crystal, theory, computed band gap [eV]
K2NiF4-type ZrBa₂O₄, DD-RSH-CAM, 5.84